With PBEsol, we obtain for Ba2Sb (I4/mmm) a unit-cell volume of 490.9 Å³ and a number of atoms in the cell of 12.
Calculations on Th3P4-type La3Se4 with LDA yield a unit-cell volume (Z = 4) of 699.7 Å³ and a volume per atom of 24.99 Å³.
With r²SCAN+rVV10, we obtain for Cs2PaI8 (C2/m) a unit-cell volume of 1204 Å³ and a number of formula units Z of 2.
With SevenNet-0+D3(BJ) (machine-learned potential), we obtain for VPO5 (vanadyl phosphate) (P4/nmm) a unit-cell volume (Z = 2) of 164.4 Å³.
Calculations on SnGe2Se6 (C2/c) with HSE06 yield a unit-cell volume of 1069 Å³ and a number of atoms in the cell of 36.
With r²SCAN, we obtain for stannite Ag2CdSnS4 a unit-cell volume (Z = 2) of 393.1 Å³.
Calculations on As2O2Te (I4/mmm) with SevenNet-0 (machine-learned potential) (remark: doubtful: it relaxed to a cell whose proportions differ from the given one's by over 8%) yield a unit-cell volume (10 atoms) of 182.9 Å³.
With rev-vdW-DF2, we obtain for Sn3Zr2SSe9 (P3m1) a unit-cell volume of 382.9 Å³ and a number of formula units Z of 1.
Calculations on Ag2RhSiSe5 (C2/m) with r²SCAN+rVV10 yield a unit-cell volume (72 atoms) of 1655 Å³.
With EAM (force field), we obtain for hcp silver a unit-cell volume of 34.20 Å³ and a number of atoms in the cell of 2.
Calculations on ordered Ga0.75Al0.25N (P3m1) with PBEsol yield a unit-cell volume of 89.19 Å³ and a number of atoms in the cell of 8.
With PBE, we obtain for ordered Sn0.5Ge0.5Se2 (I-4) a unit-cell volume of 382.3 Å³ and a number of atoms in the cell of 12.
Calculations on MgYPdCu (F-43m) with SevenNet-l3i5 (machine-learned potential) yield a unit-cell volume of 301.8 Å³, a number of formula units Z of 4 and a volume per atom of 18.86 Å³.
With r²SCAN, we obtain for Zr3Cu2In3 (P-62m) a unit-cell volume (8 atoms) of 156.7 Å³ and a volume per atom of 19.59 Å³.
With HSE06, we obtain for AgCd2AlTe4 (I-42m) a unit-cell volume (16 atoms) of 528.8 Å³.
Calculations on ordered TiSi0.5Ge0.5 (Pmmm) with PET-MAD-S 1.6 (machine-learned potential) yield a unit-cell volume of 60.66 Å³ and a number of atoms in the cell of 4.
With r²SCAN, we obtain for SnZrF6 (R-3) a unit-cell volume (hexagonal axes, 24 atoms) of 516.0 Å³.
With r²SCAN, we obtain for Ga3NAsSb (Cm) a unit-cell volume (Z = 2) of 239.6 Å³.
Calculations on Ba2LuH3O2 (Cccm) with r²SCAN yield a unit-cell volume of 532.8 Å³, a number of formula units Z of 4 and a volume per atom of 16.65 Å³.
Calculations on Mn4Fe2PtNi3 (P4mm) with r²SCAN (remark: doubtful: it relaxed to a cell whose proportions differ from the given one's by over 8%) yield a unit-cell volume of 129.3 Å³, a number of atoms in the cell of 10 and a volume per atom of 12.93 Å³.
With r²SCAN, we obtain for MgPt2Ga (I4/mmm) a unit-cell volume of 119.4 Å³ and a number of atoms in the cell of 8.
With BEEF-vdW, we obtain for CuAgAl2Te4 (I-4) a unit-cell volume (16 atoms) of 486.0 Å³ and a volume per atom of 30.38 Å³.
Calculations on Ba2Ag2SeTeF2 (P4mm) with HISS+SOC yield a unit-cell volume of 190.7 Å³, a number of atoms in the cell of 8 and a volume per atom of 23.84 Å³.
Calculations on BaZnOTe (P6_3mc) with PET-OMAD-S (machine-learned potential) yield a unit-cell volume (Z = 2) of 200.8 Å³.
With PBE, we obtain for Ni3CdN (Pm-3m) a unit-cell volume of 57.55 Å³ and a number of atoms in the cell of 5.
With PBE, we obtain for Cs2MnFeS4 (Imm2) (remark: not the ground state) a unit-cell volume of 476.7 Å³ and a number of atoms in the cell of 16.
Calculations on HgGa4P4Te (R3m) with PBEsol yield a unit-cell volume (hexagonal axes) of 671.4 Å³ and a number of formula units Z of 3.
Calculations on In4P2AsSb (P-42m) with GFN1-xTB (tight binding) yield a unit-cell volume (8 atoms) of 229.2 Å³.
Calculations on NaNH2 (sodium amide) (C2/c) with r²SCAN yield a unit-cell volume of 146.6 Å³, a number of atoms in the cell of 16 and a volume per atom of 9.160 Å³.
With PET-OMat-S (machine-learned potential), we obtain for NiCu2 (Immm) a unit-cell volume (6 atoms) of 68.21 Å³.
With r²SCAN, we obtain for Pd5BiSe (P4/mmm) a unit-cell volume of 122.4 Å³, a number of atoms in the cell of 7 and a volume per atom of 17.48 Å³.
Calculations on LiCdInSe3 (Cm) with PBEsol yield a unit-cell volume (12 atoms) of 317.9 Å³.